r2SCAN gives NbCa₂Na₃O₆ (Fddd) a volume per atom of 13 Å3/atom. r2SCAN predicts that AlGaSTe₂ (Cc) has a volume per atom of 29 Å3/atom.